| crystal | space group | theory | remark | result |
|---|---|---|---|---|
| WMoSi4 | P4/mmm | PET-OMat-S (machine-learned potential) | - | unit cell volume (6 atoms) 81.75 Å³ |
| Se | P3₁21 | RPBE+D3 | doubtful: it relaxed to a cell whose proportions differ from the given one's by over 8% | unit cell volume 83.27 Å³; number of atoms in the cell 3 |
| Au₂Ga | Fm-3m | PET-OMat-S (machine-learned potential) | - | conventional cell volume (12 atoms) 233.5 Å³; volume per atom 19.46 Å³ |
| LuGaAl₂O₆ | R3 | DFT-PBEsol | - | conventional cell volume (hexagonal axes, 30 atoms) 297.8 Å³ |
| PbSiGe₂ | Pmm2 | DFT (LDA) | - | unit cell volume (Z = 1) 101.2 Å³ |
| CaCoO₃ | C2/c | r2SCAN+U | - | volume of the conventional unit cell (Z = 4) 213.4 Å³ |
| LaLu₂Rh | P4/mmm | DFT-r2SCAN | - | unit cell volume (Z = 1) 103.7 Å³; volume per atom 25.93 Å³ |
| Hf6Co5Pt | Cmmm | DFT-r2SCAN | - | volume of the unit cell 393.1 Å³; number of formula units Z 2; volume per atom 16.38 Å³ |
| Pd7Sn | Fm-3m | DFT-r2SCAN | - | volume of the conventional unit cell (32 atoms) 494.4 Å³ |
| Hf₃Si | P4₂/n | DFT-r2SCAN | - | conventional cell volume (32 atoms) 633.3 Å³ |
| Cu₁₀Co₄MnSn₅S₂₀ | I-4 | DFT-r2SCAN | - | cell volume 1567 Å³; number of atoms in the cell 80; volume per atom 19.59 Å³ |
| Cu4Zn2SiGeSe4Te4 | Amm2 | DFT-r2SCAN | - | cell volume 772.7 Å³; number of formula units Z 2; volume per atom 24.15 Å³ |